Calculated properties

Q: What does PBE+D3(BJ) give for ZrCl4 in No. 13 (remark: doubtful)?
A: The cell volume (10 atoms) is 275.6 Å³.

Q: What does PBEsol give for Pb2Zn2SeSTe2 in No. 156?
A: The cell volume is 256.6 Å³, the number of formula units Z is 1 and the volume per atom is 32.08 Å³.

Q: What does MACE-MPA-0 (machine-learned potential) give for LuScGe2O7 in No. 5?
A: The cell volume (22 atoms) is 290.9 Å³.

Task: estimate the PET-MAD-S 1.6 (machine-learned potential) result for ScBiO3 in No. 194.
Answer: cell volume 153.3 Å³, number of formula units Z 2 and volume per atom 15.33 Å³

Q: What does GAM give for Ga4AlAs3Sb2 in R3m?
A: The cell volume (hexagonal axes, 30 atoms) is 818.9 Å³ and the volume per atom is 27.30 Å³.

Task: estimate the EAM (force field) result for CoNi2Al2 in No. 44 (remark: doubtful: it relaxed to a cell whose proportions differ from the given one's by over 8%).
Answer: cell volume (Z = 2) 131.8 Å³

Q: What does LDA give for ordered Ge0.5Sn0.5O2 in No. 65?
A: The cell volume (12 atoms) is 125.8 Å³.

Task: estimate the r2SCAN+rVV10 result for Ni3SnN in Pm-3m.
Answer: cell volume (5 atoms) 57.25 Å³